First-principles data

r2SCAN+rVV10 predicts that C11H14N2O5 (P-1) has an E_hull of 344 meV/atom, a cohesive energy of the solid of 4.65 eV/atom and a theoretical density of 1.52 g cm⁻³.

DFT-PBEsol gives Sr5SSe4 (Immm) a calculated minimum vertical band gap of 2.235 eV.

r2SCAN with HSE06 band edges predicts that the zirconia–W3Ca interface (remark: a learned potential made the glass; doubtful) has a hole injection barrier of 4.36 eV.

DFT-r2SCAN gives GdYO2Te (I4mm) an E_hull of 1 meV/atom, a cohesive energy of the solid of 6.44 eV/atom, a theoretical density of 6.91 g cm⁻³ and an E_form (SOC) of -3.217 eV/atom.

r2SCAN+rVV10 with HSE06 band edges gives a missing C atom (V_C) in C3H4BN2Cl3 (P-1) (Wyckoff 2i, x = 0.3, y = 0.74, z = 0.8, at equilibrium with the decomposition phases) a formation energy for EF in the middle of the band gap of 1.30 eV.

HSE06 with spin–orbit coupling gives electrons in Hg2Cd3SeS4 (I-4m2) a thermopower S with 1e+18 carriers/cm³ at 300 K of -221 uV/K, a thermopower S with 1e+19 carriers/cm³ at 300 K of -76 uV/K and a thermopower S with 1e+20 carriers/cm³ at 300 K of -21 uV/K.

DFT-r2SCAN predicts that BaPbWO6 (P312) (pressure: 2 GPa) has a mean atomic volume of 16.0 Å^3/atom.

DFT-r2SCAN predicts that SrMg3Zn3 (P63/m) has a Drude plasma energy ħΩ_p of 4.12 eV, a √⟨v_F²⟩ of 5.22 ×10⁵ m/s, a λ × ρ0 of 16.9 ×10⁻¹⁶ Ω m², a smallest principal plasma frequency of 3.99 eV, a ħω_p (max) of 4.19 eV and a best-axis ρλ of 16.6 ×10⁻¹⁶ Ω m².